Within r²SCAN, monoclinic Ni4ZnNa3O8 (P2/m, monoclinic) is found to have a unit-cell volume (Z = 1) of 154.1 Å³.
CrVO4-type aluminium phosphate was studied in LDA, where its cell volume V (24 atoms) equals 226.3 Å³.
tetragonal ZnCaPF (P4/nmm, tetragonal) was studied in HSE06, where its unit cell volume equals 133.1 Å³ and its number of atoms in the cell equals 8.
Within r2SCAN+U, orthorhombic gallium molybdate (Ga2Mo3O12) (Pbcn, orthorhombic) is found to have a unit cell volume of 1085 Å³ and a number of formula units Z of 4.
Hf2GeSiSe2 (P-4m2) was studied in PET-OMat-S (machine-learned potential), where its cell volume (6 atoms) equals 111.8 Å³.
tetragonal Pb4Ag3AuBa2 (P-4m2, tetragonal) was studied in r²SCAN, where its unit cell volume equals 287.4 Å³ and its number of formula units Z equals 1.
Within r2SCAN+rVV10, monoclinic C3H7N3O5 (C2/c, monoclinic) is found to have a unit cell volume (Z = 4) of 605.5 Å³.
Within PBEsol, Cs2LiYI6 (Fm-3m) is found to have a unit-cell volume of 1641 Å³, a number of formula units Z of 4 and a volume per atom of 41.01 Å³.
tetragonal Be4SrBaN4 (P4/nbm, tetragonal) was studied in r2SCAN+rVV10, where its cell volume (20 atoms) equals 250.6 Å³.
orthorhombic TiMnCu2S2Se2 (Fmm2, orthorhombic) was studied in r2SCANh (remark: not the ground state), where its cell volume V (Z = 4) equals 669.7 Å³ and its volume per atom equals 20.93 Å³.
Within PBEsol, CoNiSi2 (Pmm2) is found to have a unit cell volume (Z = 1) of 44.34 Å³ and a volume per atom of 11.08 Å³.
Within r²SCAN, cubic RhMo3 (Fm-3m, cubic) is found to have a cell volume (16 atoms) of 244.3 Å³.
monoclinic W4Zn3CdO16 (P2, monoclinic) was studied in r²SCAN, where its conventional cell volume equals 272.7 Å³ and its number of atoms in the cell equals 24.
monoclinic Hg2CdS3 (Cc, monoclinic) was studied in Stillinger-Weber (force field), where its cell volume V equals 600.7 Å³ and its number of atoms in the cell equals 24.
tetragonal Cs2TeCl2Br4 (I4/mmm, tetragonal) was studied in PBEsol, where its unit cell volume (18 atoms) equals 620.6 Å³.
monoclinic Sn4Cu3Au (C2/m, monoclinic) was studied in PET-OMAD-S (machine-learned potential), where its unit cell volume (Z = 2) equals 309.0 Å³ and its volume per atom equals 19.31 Å³.